Calculated properties

MoBa$_3$O$_6$ in P2$_1$/c | r²SCAN | formation energy per atom: -2.8 eV per atom
Ti2NbIr in Ama2 | r2SCAN+D3(BJ)-ATM | formation energy per atom: -0.6 eV per atom
NiPt$_2$Fe in Pmmm | r²SCAN | formation energy per atom: -0.3 eV per atom
KCsH$_2$Br$_4$ in I422 | r²SCAN | formation energy per atom: -1.3 eV per atom